Simulation summary

| Crystal | Symmetry | Case | Theory | Remark | Result |
|---|---|---|---|---|---|
| trigonal Cu2Al3 | P-3m1, trigonal | - | vdW-DF-cx | without LO-TO splitting | ω_max(Γ) 356 cm-1 |
| orthorhombic ordered Rb0.2K0.8Br | Immm, orthorhombic | - | r²SCAN+rVV10 | - | formation energy per atom -1.98 eV atom⁻¹ |
| amorphous Nd0.7Y0.3O1.5 on 4H-SiC | - | - | r²SCAN with hybrid band edges | a learned potential made the glass; 4f levels left out | valence-edge offset (barrier for holes) 2.034 eV |
| tetragonal Tl4HgF4 | I4/m, tetragonal | - | r²SCAN+rVV10 | - | electron effective mass in the ab plane 0.33 m0; electron mass parallel to the c-axis 0.44 m0 |
| Ga7AlAs8 | F-43m | As vacancy, site 16e at 0.88 0.88 0.88 | DFT-HSE06 | further charges may be stable | trap level Et − Ev (3+/+) 0.18 eV; trap depth Ec − Et (3+/+) 1.28 eV; trap level Et − Ev (+/-) 0.89 eV; trap depth Ec − Et (+/-) 0.58 eV; trap level Et − Ev (-/3-) 1.31 eV; trap depth Ec − Et (-/3-) 0.15 eV |
| cubic yttrium hexaboride (YB6) | Pm-3m, cubic | - | DFT-r2SCAN | - | formation energy per atom -0.46 eV atom⁻¹ |
| MoC(10-10) (P-6m2)/CaCN2(01-12) (R-3m) contact | - | - | r²SCAN+rVV10 with HSE06 band edges | this method failed a lab check: a barrier's change between two metals on one substrate | n-type Schottky barrier height 2.59 eV; p-type Schottky barrier height 2.27 eV |
| WS2/WSeTe van der Waals heterostructure | - | - | r²SCAN+rVV10 with HSE06 band edges | this method failed a lab check: barrier for holes | valence band step from WS2 to WSeTe 1.14 eV |
| monoclinic Ag2Ga2TeSe3 | C2, monoclinic | - | r²SCAN+rVV10 | - | cell volume per atom 25.8 Å³ per atom |
| monoclinic lithium yttrium borate (Li6Y(BO3)3) | P21/c, monoclinic | - | DFT-r2SCAN | - | density-of-states mass of conduction electrons 0.72 m0; NC (300 K) 1.5e+19 per cm³; ΔE to next CB 0.11 eV; mh 2.3 m0; density of states effective mass of holes 2.5 m0; valence band effective density of states Nv at 300 K 1e+20 per cm³ |
| Al(111) (Fm-3m)/Na2Te(111) (Fm-3m) contact | - | - | r²SCAN+rVV10 with HSE06 band edges | this method failed a lab check: a barrier's change between two metals on one substrate | n-type Schottky barrier height 1.28 eV; p-type Schottky barrier height 1.44 eV |
| trigonal AgScSe2 | P-3m1, trigonal | conduction electrons | r²SCAN + spin-orbit coupling | The undoped crystal's own electrons and holes change the coefficient by 10 μV/K or more up to 10¹⁸ per cm³ at 900 K, and the second set's often at heavier doping and lower temperature too. Those values hang on the gap, and on giving electrons and holes the same relaxation time. r2SCAN usually makes a gap too narrow. HSE06 gives these bands a gap of 1.38 eV | thermopower at 600 K for a doping level of 1e+18 cm⁻³ -656 uV/K; thermopower at 600 K for a doping level of 1e+19 cm⁻³ -459 uV/K; thermopower at 600 K for a doping level of 1e+20 cm⁻³ -268 uV/K; thermopower at 600 K for a doping level of 1e+21 cm⁻³ -116 uV/K |